DFT results

With hybrid DFT (HSE06), we obtain for Ho2CN2O2 [P-3m1] (remark: other calculations of this phase find no net moment) a total magnetic moment of 8.00 μB per formula unit.
Calculations on CaAgCuCl4 [C2/m] with DFT (r2SCAN) yield a total spin moment of 0.00 μB per formula unit.
Calculations on Cd3I2 [Fddd] with r2SCAN+D4 yield a magnetic moment of 0.00 μB/formula unit.
Calculations on Heusler MnCo2Ti [Fm-3m] with DFT (r2SCAN) (remark: doubtful) yield a total magnetic moment per formula unit of 5.01 μB.
Calculations on Co4NiCu2 [R3m] with r2SCAN+rVV10 (remark: another spin order may be lower) yield a net moment per formula unit of 7.95 μB.
With DFT (LDA), we obtain for Ti3TaRu3Co [P4mm] a net magnetic moment of 0.00 μB per formula unit.
Calculations on Co4PdNi [Amm2] with hybrid DFT (HSE06) yield a total spin moment per formula unit of 8.99 μB.
Calculations on K8VO6 [Cmc2_1] with PBE+U (remark: another spin order may be lower) yield a magnetic moment of 1.01 μB/formula unit.
Calculations on Pt6CuSi [Fm-3m] with DFT (r2SCAN) yield a magnetic moment of 0.00 μB per formula unit.
With DFT (r2SCAN), we obtain for SnNbSe2 [P-6m2] a net magnetic moment of 0.00 μB/formula unit.
Calculations on CsBrF4 [Immm] with DFT (r2SCAN) yield a magnetic moment per formula unit of 0.00 μB.
With DFT (r2SCAN), we obtain for Ba2Rh5Sn4 [Fmmm] a net moment of 0.00 μB/formula unit.